First-principles data

- InAtBr₂ (C2/m): r2SCAN+rVV10 band centre from the valence band top (filled shells, Br 4p) -2.06 eV
- Cs₂NaSbBr₆ (Fm3̄m): r2SCAN+rVV10 band centre from the valence band top (filled shells, Br 4p) -1.85 eV
- TlAgMnCl₅ (P1̄): r2SCAN+U+rVV10 band centre from the valence band top (filled shells, Mn 3d) -3.24 eV, electrons per atom (filled shells, Cl 3p) 5.5, band centre from the valence band top (filled shells, Cl 3p) -2.57 eV
- RbErZnTe₃ (Cmcm): r2SCAN+rVV10 band centre from the valence band top (filled shells, Te 5s) -10.64 eV, electrons per atom (filled shells, Te 5p) 4.9, band centre from the valence band top (filled shells, Te 5p) -2.02 eV
- CsHg₂AlSe₄ (I222): r2SCAN+rVV10 band centre from the valence band top (filled shells, Se 4p) -1.56 eV
- Rb3Tm2Cu4Br13 (Pn-3): r2SCAN+rVV10 band centre from the valence band top (filled shells, Br 4p) -3.56 eV
- KCdAcCl₆ (P3̄1c): r2SCAN+rVV10 band centre from the valence band top (filled shells, Ac 5f) -0.93 eV, electrons per atom (filled shells, Cl 3p) 5.6, band centre from the valence band top (filled shells, Cl 3p) -0.85 eV
- In4GeSe4 (Pa-3): r2SCAN+rVV10 band centre from the valence band top (filled shells, Ge 4p) -1.92 eV, electrons per atom (filled shells, Se 4p) 4.5, band centre from the valence band top (filled shells, Se 4p) -2.26 eV
- CsErNb₆Br₁₈ (P3̄1c): r2SCAN+rVV10 band centre from the valence band top (filled shells, Br 4p) -3.77 eV
- PbCd₂MnCl₈ (P2/m): r2SCAN+U+rVV10 band centre from the valence band top (filled shells, Mn 3d) -2.82 eV, electrons per atom (filled shells, Cl 3p) 5.6, band centre from the valence band top (filled shells, Cl 3p) -2.16 eV
- SrAg₂PuCl₈ (P1̄): r2SCAN+U band centre from the valence band top (filled shells, Cl 3p) -2.59 eV
- NaCdInCl₄ (P2₁/m): r2SCAN+rVV10 band centre from the valence band top (filled shells, Cl 3p) -2.33 eV
- Tl₆BrCl₅ (C2/m): r2SCAN+rVV10 band centre from the valence band top (filled shells, Cl 3p) -2.32 eV